Calculated properties

Ta₆V₂CrCo₃ (#71) was studied in PBEsol+DMFT, where its electronic specific heat coefficient equals 37.06 mJ/(mol K²).